Calculations on Ta2WMo6 (C2/m) with r2SCAN-L (remark: doubtful: it includes the strain energy of another functional's geometry) yield a formation energy of -0.1 eV/atom.
With DFT-r2SCAN, we obtain for the (021) Zr3RuO surface (Cmcm) (top layer Zr, then O and, on the other side, top layer Ru, then Zr) a mean surface energy of 1.99 J/m² and a mean tensile surface stress averaged over directions of 1.1 N/m.
Calculations on Li3NdY2Se6 (C2/m) with DFT-r2SCAN yield a hole mass (normal to the ab plane) of 0.35 m_e, a hole mass (along b) of 1.9 m_e and a hole mass (along a) of 2.0 m_e.
With DFT-r2SCAN, we obtain for a-Te0.57Ge0.24Ga0.19 (remark: a learned potential made the glass) a static dielectric constant of 20.370.
Calculations on a K substitutional on Ba in BaGa2Ge2O8 (P21/c) (at the chemical potential limit most favorable to the defect) with r2SCAN with HSE06 band edges (remark: further charges may be stable) yield a formation energy with Fermi level in mid gap of 0.94 eV.
With AM05, we obtain for Zn3Ir3Co2 (Pmmm) ((1+1) SL) a density of states within about 0.4 eV of the Fermi level of 1.245 states/eV per atom, a spin polarisation near the Fermi level of -38.61 % and a largest spin moment on one atom of 1.419 μB.
Calculations on Sc4HfP5 (Immm) with DFT-r2SCAN (remark: metallic, and in good metals electrons carry most of the heat) yield a bulk over shear modulus of 1.42, a longitudinal sound speed of 6.87 km/s, a transverse sound speed of 4.14 km/s, a mean sound speed of 4.58 km/s, a Debye temperature of 515 K and a minimum lattice thermal conductivity of 1.2 W/(m K).
Calculations on rocksalt MnSe (for T = 300 K) with DFT-r2SCAN yield a cubic forces at classical thermal displacements percent of harmonic of 25, a four phonon percent of heat carrying phonons scattering of 23 and a tunnelling percent of conductivity of 4.
With SevenNet-l3i5 (machine-learned potential), we obtain for Pb3Mg3S2Se4 (P-3m1) an elastic constant C44 of 33.53 GPa, a Poisson's ratio (Hill average) of 0.293, a longitudinal speed of sound in a polycrystal of 3.893 km/s, a transverse speed of sound in a polycrystal of 2.107 km/s and an elastic Debye temperature of 241.2 K.
Calculations on Pt3TeS4Se (R3) with HSE06+D3(BJ) yield a calculated band gap of 0.5 eV.
With r2SCAN+rVV10, we obtain for Ag(001) on TaN(11−20) (ε-TaN structure) a work of separation of 1.32 J/m², a work of adhesion (at most twice the metal's surface energy) of 1.32 J/m², a contact angle of 89 degrees and a spacing of 2.20 Å.
Calculations on C9H11N3O2S (P-1) with r2SCAN+rVV10 shifted to the HSE06 gap yield a calculated onset above band gap of 0.14 eV, an onset of direct absorption at 10 per μm of 3.09 eV, a direct absorption at 589 nm of 0.00 per μm and an efficiency of an ideal solar cell 0.5 μm thick by direct absorption of 4.9 %.
Calculations on Sc2FeSi2 (C2/m) with DFT-r2SCAN yield a shear modulus of 79 GPa and a Young's modulus of 191 GPa.
With DFT-HSE06, we obtain for CaCe2PuN4 (Imma) a calculated gap of one spin of 1.58 eV.
Calculations on Tb12P3Se10 (R3) (wavelength: 555, thickness: 200) with DFT-r2SCAN yield a contrast of the reflectance between polarisations at 555 nm of 4 points.
Calculations on Cd vacancy in Cd2OS (I-42d) with r2SCAN, against HSE06's band edges yield a defect's donor level, below the conduction-band bottom of 0.27 eV, a defect's acceptor level, above the valence-band top of 1.28 eV and a defect's deepest level, from the nearer band edge of 0.40 eV.
With DFT-r2SCAN, we obtain for SrNb(BO3)2 (P-1) a mean spins with what they induce (Nb) of 1 μB.
With DFT (LDA), we obtain for a nanosheet of ordered Sn0.8Ge0.2Se2 (C2/m) (2 ML) a cleavage energy of 0.2 J/m2.
Calculations on LiLa4AuO8 (Cmmm) with r2SCAN+SOC yield a r2SCAN gap with the coupling of 2.13 eV.
Calculations on Sr2TeSe (R-3m) (at 300 K) with r2SCAN+rVV10 yield a frequency below which heat is carried in 100 nm grains (50%) of 73 cm-1 and a frequency below which heat is carried in 100 nm grains (90%) of 118 cm-1.
With DFT-PBEsol, we obtain for Ge3Si2C (P3m1) (under biaxial strain of +2% in the (10-10) plane, other dimensions fixed) a density of states within about 0.4 eV of the Fermi level of 0.166 states/eV per atom, an energy relative to the unstrained cell of 9.900 meV/atom and a mean in-plane stress, positive in tension of 4.277 GPa.
Calculations on AgNbS3 (Cmcm) with DFT-r2SCAN yield a formation energy of -0.8 eV/atom.
With DFT-r2SCAN, we obtain for Pb3CuGe5O14 (C2/c) a mean electron effective mass of 20.00 m_e.
With DFT-r2SCAN, we obtain for TaNb12Sn3 (Pmmm) a reflectance (450 nm) of 55 %, a reflectance (550 nm) of 57 %, a reflectance (633 nm) of 60 % and a reflectance (650 nm) of 61 %.